Q: What does r²SCAN give for PdS₂O₇ (space group P2₁/c, monoclinic) (evaluated at temperature T = 300 K)?
A: The constant-volume volumetric heat capacity ρc_v is 2.03 MJ/(m³ K).

Q: What does r²SCAN give for SrSeO₄ (space group Cmcm, orthorhombic) (evaluated at temperature T = 300 K)?
A: The constant-volume volumetric heat capacity ρc_v is 1.97 MJ/(m³ K).

Q: What does r2SCAN+rVV10 give for ZnS2O6F2 (space group P-3) (at 300 K)?
A: The constant-volume volumetric heat capacity ρc_v is 2.13 MJ/(m³ K).

Q: What does r²SCAN give for MgPt₃(SO₄)₆ (space group R3, rhombohedral) (evaluated at temperature T = 300 K)?
A: The constant-volume volumetric heat capacity ρc_v is 2.06 MJ/(m³ K).